Simulation summary

Formula  Space group  Functional  Conventional cell volume (24 atoms) [Å³]  Volume per atom [Å³]
AlGa5As2Sb4  C2  DFT-r2SCAN  642.4  26.77